Simulation summary

Ba2CuZn3Ga4 [P-4m2]; r2SCAN; hull distance 69 meV/atom; cohesive energy Ec 2.71 eV per atom; N(EF) 0.49 per eV per atom; Sommerfeld parameter γ from the bare DOS at EF 11.6 mJ/(mol K²); volumetric mass density 6.25 g cm⁻³
Sc₅Se₇ [C2/m]; r2SCAN; hull distance 67 meV/atom; cohesive energy Ec 5.05 eV per atom; N(EF) 0.23 per eV per atom; Sommerfeld parameter γ from the bare DOS at EF 6.6 mJ/(mol K²); volumetric mass density 4.84 g cm⁻³
Y₂SeI₂ [R3̄m]; r²SCAN+rVV10; hull distance 0.0 meV/atom; cohesive energy Ec 4.61 eV per atom; N(EF) 0.32 per eV per atom; Sommerfeld parameter γ from the bare DOS at EF 3.80 mJ/(mol K²); volumetric mass density 5.43 g cm⁻³; formation enthalpy with spin-orbit coupling -1.743 eV per atom
Zr₃Ir₂Zn₃ [P6̄2m]; r2SCAN; hull distance 113 meV/atom; cohesive energy Ec 5.05 eV per atom; N(EF) 0.58 per eV per atom; Sommerfeld parameter γ from the bare DOS at EF 10.96 mJ/(mol K²); volumetric mass density 9.75 g cm⁻³; formation enthalpy with spin-orbit coupling -0.581 eV per atom
La4Mg [I4/m]; r2SCAN; hull distance 38 meV/atom; cohesive energy Ec 3.51 eV per atom; N(EF) 1.23 per eV per atom; Sommerfeld parameter γ from the bare DOS at EF 14.45 mJ/(mol K²); volumetric mass density 5.64 g cm⁻³
CeFeH₅ [Immm]; r2SCAN; hull distance 32 meV/atom; cohesive energy Ec 3.25 eV per atom; N(EF) 0.42 per eV per atom; Sommerfeld parameter γ from the bare DOS at EF 6.93 mJ/(mol K²); volumetric mass density 5.77 g cm⁻³
Mn3CoIr12 [P4/mmm]; r2SCAN; hull distance 30 meV/atom; cohesive energy Ec 6.41 eV per atom; N(EF) 0.87 per eV per atom; Sommerfeld parameter γ from the bare DOS at EF 33.0 mJ/(mol K²); volumetric mass density 18.99 g cm⁻³; formation enthalpy with spin-orbit coupling -0.175 eV per atom
Sr2PdZn2P3 [P63/mmc]; r2SCAN; hull distance 3 meV/atom; cohesive energy Ec 3.54 eV per atom; N(EF) 0.14 per eV per atom; Sommerfeld parameter γ from the bare DOS at EF 2.64 mJ/(mol K²); volumetric mass density 4.97 g cm⁻³
TaPd₁₂Au₃ [P4/mmm]; r2SCAN; hull distance 22 meV/atom; cohesive energy Ec 4.42 eV per atom; N(EF) 0.77 per eV per atom; Sommerfeld parameter γ from the bare DOS at EF 29.0 mJ/(mol K²); volumetric mass density 13.74 g cm⁻³; formation enthalpy with spin-orbit coupling -0.208 eV per atom
Ni₃PdTe₈ [C2/m]; r²SCAN+rVV10; hull distance 40 meV/atom; cohesive energy Ec 3.50 eV per atom; N(EF) 0.51 per eV per atom; Sommerfeld parameter γ from the bare DOS at EF 14.4 mJ/(mol K²); volumetric mass density 7.40 g cm⁻³; formation enthalpy with spin-orbit coupling -0.234 eV per atom
Sr₂PdPt₂ [C2/c]; r2SCAN; hull distance 56 meV/atom; cohesive energy Ec 4.61 eV per atom; N(EF) 0.34 per eV per atom; Sommerfeld parameter γ from the bare DOS at EF 4.00 mJ/(mol K²); volumetric mass density 9.64 g cm⁻³; formation enthalpy with spin-orbit coupling -0.761 eV per atom
SmMgPd [P-62m]; r2SCAN; hull distance 0.0 meV/atom; N(EF) 0.76 per eV per atom; Sommerfeld parameter γ from the bare DOS at EF 5.40 mJ/(mol K²); volumetric mass density 6.96 g cm⁻³